With r2SCAN meta-GGA, we obtain for LiAgPa2S6 (R3) an energy above the convex hull of 36 meV per atom, a crystal binding energy relative to isolated atoms of 4.97 eV/atom, a crystallographic density D_x of 5.48 g/cm3 and a formation energy with SOC of -1.484 eV/atom.
With r²SCAN+rVV10, we obtain for C20H36N4O4P2S4 (P-1) an energy above the convex hull of 138 meV per atom, a crystal binding energy relative to isolated atoms of 4.40 eV/atom and a crystallographic density D_x of 1.40 g/cm3.
With r2SCAN meta-GGA, we obtain for Ba2SrWO6 (C2/m) an energy above the convex hull of 0.0 meV per atom, a crystal binding energy relative to isolated atoms of 6.08 eV/atom, a crystallographic density D_x of 6.73 g/cm3 and a formation energy with SOC of -2.990 eV/atom.
With r2SCAN meta-GGA, we obtain for NaF2 (Immm) an energy above the convex hull of 6 meV per atom, a crystal binding energy relative to isolated atoms of 2.92 eV/atom and a crystallographic density D_x of 2.68 g/cm3.